r2SCAN meta-GGA run on MnRu6Ga5 (space group Cmmm) finished: Ru–Ga nearest-neighbor distance = 2.56 angstrom, Mn–Ru nearest-neighbor distance = 2.60 angstrom
r2SCAN with spin–orbit coupling run on Pb2(C2O4)Cl2 (space group C2/m), mobile holes (h⁺) finished: peak relaxation-time-normalized power factor at 300 K = 22 ×10¹⁰ W/(m K² s), peak relaxation-time-normalized power factor at 600 K = 40 ×10¹⁰ W/(m K² s), peak relaxation-time-normalized power factor at 900 K = 47 ×10¹⁰ W/(m K² s)
r2SCAN meta-GGA run on Y3ThGe3 (space group R3c) finished: bulk modulus K = 73 GPa
MVS run on Cr2MoZn12 (space group I4/m) finished: DOS within ~0.4 eV of E_F = 0.393 states/eV per atom, spin polarization around the Fermi energy = -10.76 %, maximum local spin moment = 3.752 μ_B
r2SCAN+rVV10 run on Ni2MnTe6 (space group C2/m) finished: Ni-site V_zz = 0.87 ×10²¹ V/m², η_Q(Ni) = 0.33, Ni quadrupolar coupling magnitude = 3.40 MHz, highest ν_NQR(Ni) = 1.73 MHz, Mn-site V_zz = -0.87 ×10²¹ V/m², η_Q(Mn) = 0.26
GGA-PBEsol run on Ti2FeIr2PdZn2 (space group P-4m2) finished: mass density = 11.89 g/cm3, ⟨d_NN⟩ = 2.571 angstrom, a = 4.204 angstrom, cell parameter along the c axis = 6.111 angstrom, avg. NN distance at the Zn site (14 neighbors) = 2.771 angstrom
r2SCAN meta-GGA run on CaC4O4 (space group I41/amd) finished: energy above the ground-state hull = 352 meV per atom, E_coh = 6.11 eV per atom, mass density = 2.08 g/cm3
r2SCAN+rVV10 with HSE06 band edges run on ordered GaSb0.25As0.75 (space group P-43m), Ga vacancy defect (remark: further charges may be stable) finished: unpaired-spin count for q = +1 = 0.00, unpaired-spin count for q = -1 = 0.00, unpaired-spin count for q = -2 = 1, unpaired-spin count for q = -3 = 0.00
r2SCAN meta-GGA run on Nb4VSn2 (space group R-3m) finished: ε_2 at 3 eV excluding the intraband (Drude) term = 21, ε_2 at 5 eV excluding the intraband (Drude) term = 12
r2SCAN with HSE06 band edges run on NaLuS2 (space group R-3m), P on S's site (remark: further charges may be stable) finished: unpaired-spin count for q = +3 = 0.00, unpaired-spin count for q = +2 = 1, unpaired-spin count for q = 0 = 1, unpaired-spin count for q = -1 = 0.00
r2SCAN+U run on Ag11V6O26 (space group P-1) finished: ΔH_f = -1.2 eV per atom
r2SCAN+rVV10 shifted to the HSE06 gap run on Tl2SiSeS2 (space group P-1) finished: static index of refraction (electronic only) = 2.63, electronic part of the relative permittivity (ε_el) = 6.91, refractive index at 589 nm = 2.87, long-wavelength Δn = 0.155, optical anisotropy Δn (589 nm) = 0.217, direct absorption edge (α = 1 μm⁻¹) = 2.77 eV
HSE06 hybrid DFT run on GaAl3N3P (space group Amm2), ε_[010] = -0.5%, uniaxial finished: calculated band gap E_g = 0.4 eV
r2SCAN meta-GGA run on LaNiCu (space group P-6m2) finished: copper 3d occupation number per atom = 9.7, centroid of the occupied Cu 3d PDOS (E_F = 0) = -3.33 eV
r2SCAN+rVV10 run on SrTa4O11(11-20) covered by cadmium germanium arsenide (100) finished: minimum atom–atom distance between film and substrate = 1.79 angstrom
r2SCAN meta-GGA run on Zr8N5 (space group P-4m2), (001) surface, Zr termination above N finished: work function Φ = 3.1 eV
r2SCAN meta-GGA run on Eu3Al2Ge4 (space group C2/m) finished: plasma energy ħω_p = 1.35 eV, square root of the mean-square Fermi velocity = 2.60 ×10⁵ m/s, product of resistivity and mean free path = 77.6 ×10⁻¹⁶ Ω m², ω_p,min = 1.01 eV, maximum plasma frequency = 1.68 eV, resistivity × MFP along the best axis = 54.8 ×10⁻¹⁶ Ω m²
r2SCAN meta-GGA run on FeTa3S6 (space group P6322), (10-11) surface, S termination above S, Ta, S and Fe finished: work function Φ = 4.7 eV
r2SCAN meta-GGA run on Ti2Pd5 (space group C2/c) finished: Ti–Pd nearest-neighbor distance = 2.61 angstrom
r2SCAN+U run on Ac3CuMn2O9 (space group P-3m1) finished: magnetic moment per atom = 0.4 μB/atom
r2SCAN meta-GGA run on SrNi2Ga2 (space group I4/mmm) finished: volume = 18 Å³ per atom
r2SCAN+rVV10 run on ordered Sn0.75Ge0.25S (space group Pm) finished: hole effective mass along the b axis = 0.31 m₀, hole band mass in a direction inclined at 7° to [100] = 0.48 m₀, m_h at 7° to the (001) plane normal = 2.7 m₀
rigid-ion Morse (force field) run on ZnAl2SnO6 (space group R3), ordered R3 structure with 77% unlike-atom pairs finished: VRH shear modulus G = 93.75 GPa, VRH-averaged elastic modulus E = 245.3 GPa, c11 = 376.7 GPa, c12 = 157.8 GPa, c13 = 122.3 GPa, c33 = 364.6 GPa
r2SCAN+rVV10 run on Tl2TcBr5Cl (space group I4mm) finished: volume = 29 Å³ per atom